Computed values

ordered Mg₀.₅Cd₀.₅Te (space group #122), Cd vacancy (V_Cd); r2SCAN+rVV10 with HSE06 band edges; number of singly occupied orbitals in the +2 charge state: 0.00; number of singly occupied orbitals in the -1 charge state: 1; number of singly occupied orbitals in the -2 charge state: 0.00
ZnCPN (space group #43); DFT-PBEsol; E_form: 0.24 eV atom⁻¹
NiB₄O₇ (space group #63); r2SCAN+U; average on-site plus induced spin moment μs per Ni: 2 μ_B
Ta2Nb9 (space group C2/m); DFT-r2SCAN; elastic stiffness constant C11: 213 GPa; elastic stiffness constant C12: 157 GPa; elastic stiffness constant C13: 170 GPa; elastic stiffness constant C22: 220 GPa; elastic stiffness constant C23: 160 GPa; elastic stiffness constant C33: 209 GPa
Ru₃O₃F₈ (space group #124); DFT-r2SCAN (remark: with most of the surface rearranged); weighted surface energy of the Wulff shape: 0.45 J/m2; degree of flatness of the equilibrium particle shape: 1; equilibrium crystal shape (ECS) sphericity Ψ: 0.88; energy of formation for a particle 5 nanometres in size: -1.563 eV atom⁻¹
CdBi₂ (space group #139); r2SCAN+rVV10; ρλ along the worst axis: 14.8 ×10⁻¹⁶ Ω m²
RbNbCl₆ (space group #15); r2SCAN+rVV10; V/N: 26.6 A^3/atom
KIn(TeO3)2 (space group Pnma); DFT-r2SCAN; max. polar LO freq.: 813 cm-1
H₂HgNCl (space group #51), +1% [010] uniaxial strain, lateral dimensions fixed; rVV10 (remark: without LO-TO splitting); highest-frequency Γ mode without LO–TO splitting: 3237 cm-1
phase III nitrate of potash; DFT-r2SCAN; electric field gradient (EFG) Vzz at potassium nuclei: 1.53 ×10²¹ V/m²; potassium electric field gradient (EFG) asymmetry parameter: 0.00; magnitude of CQ(K): 2.23 MHz; position of the highest-frequency peak in the potassium NQR spectrum: 1.12 MHz; electric field gradient (EFG) Vzz at nitrogen nuclei: -0.049 ×10²¹ V/m²; nitrogen electric field gradient (EFG) asymmetry parameter: 0.00
Ni₃GeS (space group #26); DFT-r2SCAN; interband contribution to ε2 at 0.5 eV: 56; interband contribution to ε2 at 0.75 eV: 43; interband contribution to ε2 at 1 eV: 37; interband contribution to ε2 at 1.25 eV: 27; interband contribution to ε2 at 1.5 eV: 26; interband contribution to ε2 at 2 eV: 19
Sn₄PbSeTe₄ (space group #160); DFT-PBEsol (remark: doubtful: differences from other cells or methods may come from unequal k-meshes, smearings or other settings; without LO-TO splitting); highest-frequency Γ mode without LO–TO splitting: 139 cm-1
NaAsS₂ (space group #14), at a temperature of 300 K; DFT-r2SCAN; frequency at which the normalised accumulated lattice thermal conductivity for 100 nm crystallites reaches 50%: 49 cm-1; frequency at which the normalised accumulated lattice thermal conductivity for 100 nm crystallites reaches 90%: 157 cm-1
PbZrO₃ (lead(II) zirconate) (space group #160), (011̄2) surface plane; DFT-r2SCAN (remark: may be polar); surface energy γ: 1.15 J/m2
Mg₂GeO₄ (magnesium orthogermanate) (space group #55), neutral Mg vacancy (V_Mg), 28-atom simulation cell; M05; computed largest Eg near the Fermi energy: 3.130 eV; computed HOMO-LUMO gap: 2.679 eV; net spin magnetic moment per cell: 2 μ_B; largest atomic spin magnetic moment: 0.651 μ_B; vs measured: Mg2GeO4 (spinel, Fd-3m): optical gap = 5.1 eV (film, spectroscopic ellipsometry)
ordered Cs₁.₅Li₀.₅US₃ (space group #12); r2SCAN+rVV10; net spin moment: 0.33 μB per atom
La₂YNi (space group #62); DFT-r2SCAN; computed E_gap: 0.00 eV
Ni₃Te₂ (space group #72); DFT-r2SCAN; interband contribution to ε2 at 0.5 eV: 71; interband contribution to ε2 at 0.75 eV: 53; interband contribution to ε2 at 1 eV: 35; interband contribution to ε2 at 1.25 eV: 28; interband contribution to ε2 at 1.5 eV: 23; interband contribution to ε2 at 2 eV: 16
C₃H₁₂GaN (space group #160), at 4 GPa; PET-MAD-S 1.6+D3(BJ) (machine-learned potential); minimum optical phonon frequency ω_min at the Γ point (imaginary modes negative): -192.6 cm-1
CrPdAl₃ (space group #156); DFT-r2SCAN; E_form: -0.37 eV atom⁻¹
Cu₂SiS₃ (space group #44); DFT-r2SCAN; effective mass of electrons: 0.40 mₑ
Ca₈AsP₃I₄ (space group #166), As vacancy (V_As); r2SCAN+rVV10 with HSE06 band edges (remark: further charges may be stable); emission linewidth at 300 K for electron capture by the +2 charge state: 0.36 eV
Ca₂LaSbO₆ (space group #14); DFT-r2SCAN; effective mass of electrons: 0.92 mₑ
hexagonal NbN(101̄0) on top of cubic YMg(110), coincidence cell 3; r2SCAN+rVV10; work per unit area to separate the interface into two free surfaces: 2.76 J/m2; closest atomic contact across the interface: 2.08 Å; ΔΦ (film relative to the substrate): 1.79 eV
SrRuIrO₆ (space group #149); r2SCAN shifted to the HSE06 gap; computed energy difference ΔE (absorption onset minus band gap): 0.14 eV; direct absorption edge (α = 10 μm⁻¹): 2.04 eV; α at 589 nm (direct transitions only): 21 per μm; maximum theoretical PV efficiency for a 0.5-micrometer-thick absorber (direct absorption only): 24.5 %
CdSiN₂ (space group #33); DFT-HSE06; clamped-ion dielectric permittivity ε(∞): 5.02; optical refractive index: 2.24; birefringence δ: 0.071; reflectance R (hν < Eg): 0.147; electronic polarizability: 6.48 Å³ per formula unit
Ca₂NiRh₃Sb₄ (space group #115); DFT-r2SCAN; spectral reflectance R(λ) at 450 nm: 36 %; spectral reflectance R(λ) at 550 nm: 46 %; spectral reflectance R(λ) at 633 nm: 51 %; spectral reflectance R(λ) at 650 nm: 52 %
ordered Hg₀.₇₅Zn₀.₂₅Cl₂ (space group #166); r2SCAN+rVV10; computed smallest direct gap: 2.56 eV; computed E_gap with SO coupling: 2.51 eV
WCoNi₂ (space group #139); DFT-r2SCAN; lattice parameter along the a axis: 3.503 Å; cell length c: 7.483 Å
Sr₆Au(CN₂)₂N₃ (space group #18); DFT-r2SCAN; bulk modulus B: 63 GPa
Ni₂Pt₅Cu₂ (space group #12); DFT-r2SCAN; ρλ along the worst axis: 12.4 ×10⁻¹⁶ Ω m²; current spin polarization: 22 %
ordered MgGa₀.₅Al₁.₅O₄ (space group #160), (101̄0) in-plane biaxial strain of -1.2%; DFT-r2SCAN; E_strained − E_unstrained: 3.732 meV per atom; mean biaxial stress (tension positive): -4.961 GPa